Calculated properties

Q: What does r2SCAN with spin–orbit coupling give for tetragonal intermetallic CrMnCo₂ in P4/mmm, #123?
A: The spin magnetisation is 0.67 T.

Task: estimate the r2SCAN+D3(BJ) result for orthorhombic CuO₂F in C222₁, #20 (under biaxial strain of -3% in the (001) plane).
Answer: DOS within ~0.2 eV of EF 0.173 states/eV per atom and average in-plane normal stress (+ tensile, − compressive) -4.966 GPa

Task: estimate the r2SCAN+rVV10 result for orthorhombic KHo₂CuSe₄ (potassium holmium copper selenide) in Cmcm, #63.
Answer: heat of formation -1.77 eV/atom

Task: estimate the PBEsol+DMFT result for monoclinic TiSnPt₂S₈ (titanium tin platinum sulfide) in P2/m, #10.
Answer: largest lasting magnetic moment of any d shell in the paramagnetic regime 0.000 μB and largest instantaneous d-shell moment m_inst 1.416 μB

Q: What does DFT-r2SCAN give for orthorhombic Bi₂O₂S in Pnnm, #58?
A: The ΔE_hull is 0.0 meV per atom, the energy of cohesion is 3.68 eV/atom, the ρ_calc is 8.87 g/cm³ and the SOC-corrected formation energy is -0.865 eV/atom.

Q: What does the RPA on a reaction (on r2SCAN's orbitals) give for rhombohedral LiFeAlH₆ (lithium iron aluminum hydride) in R3, #146 (reaction: emptying_H2)?
A: The mean ΔE_RPA for complete H₂ loss is -0.11 eV per molecule.

Q: What does HSE06 with spin–orbit coupling give for tetragonal SrMgBiF (strontium magnesium bismuth fluoride) in P4/nmm, #129?
A: The intrinsic thermopower at 600 K is -98 μV/K and the intrinsic thermopower at 900 K is -73 μV/K.

Q: What does DFT-PBEsol give for a (101̄0)-oriented hexagonal Tl₃OAt surface in P6₃/mmc, #194 (12.4 Å thick)?
A: The surface electron affinity is 3.57 eV.